Simulation summary

Compound  Space group  System  Method  Result
In5Te6  C2/m  -  r²SCAN+rVV10  reflectivity (450 nm) 53 %; reflectivity (550 nm) 44 %; reflectivity (633 nm) 36 %; reflectivity (650 nm) 34 %
La2YZnS5  Cmc21  -  r2SCAN meta-GGA  stiffness coefficient c11 148 GPa; stiffness coefficient c12 47.6 GPa; stiffness coefficient c13 59.3 GPa; stiffness coefficient c22 106 GPa; stiffness coefficient c23 52.9 GPa; stiffness coefficient c33 100 GPa
CuNi4Pt3  I4/mmm  at 15 GPa  HSE06 hybrid DFT  near-Fermi-level density of states (DOS, window half-width ≈ 0.2 eV) 0.393 states/eV per atom; degree of spin polarisation around EF -42.62 %; maximum local spin moment 0.926 Bohr magnetons
In0.25Al0.25Ga0.5As/InGaP (In fraction 0.125) heterojunction (substrate: GaAs(001))  -  -  HSE06+SOC  conduction-band offset (In0.125Ga0.875P minus In0.25Al0.25Ga0.5As) 0.086 eV; valence-band offset (In0.25Al0.25Ga0.5As minus In0.125Ga0.875P) 0.279 eV; calculated bandgap of In0.25Al0.25Ga0.5As 1.382 eV; calculated bandgap of In0.125Ga0.875P 1.747 eV
La4Ag3Ga  P4/mmm  -  r2SCAN meta-GGA  electric field gradient (EFG) Vzz at gallium nuclei -4.28 ×10²¹ V/m²; quadrupole asymmetry parameter for gallium 0.00; magnitude of e²qQ/h at the Ga site 17.7 MHz; max. NQR freq. (Ga) 8.85 MHz
Zn2CdK2S4  C2/m  -  r2SCAN meta-GGA  mh* (∥ b) 0.43 m₀; mh* along c 1.7 m₀; mh* (⊥ bc plane) 21 m₀
MnNiCa3O6  R-3c  at 300 K  r²SCAN+U  phonon thermal conductivity along the a axis 4.0 W m-1 K-1; lattice thermal conductivity κl in the b direction 4.0 W m-1 K-1; c-axis phonon thermal conductivity kph 6.3 W m-1 K-1
CdMgS2  P1  -  r2SCAN meta-GGA  ΔEf -1.16 eV/atom